DFT results

1. ZrTiTe4 in P2/m: r2SCAN-L (remark: doubtful: it includes the strain energy of another functional's geometry) formation energy per atom -0.9 eV atom⁻¹
2. ZnAl2SiN4 in I-4: r2SCAN formation energy per atom -1.3 eV atom⁻¹
3. ferroelectric NaNO2: r2SCAN formation energy per atom -0.9 eV atom⁻¹; vs measured: formation enthalpy = -359 kJ/mol (rhombic, 298 K)
4. Yb3Sn5 in Cmcm: r2SCAN formation energy per atom -0.6 eV atom⁻¹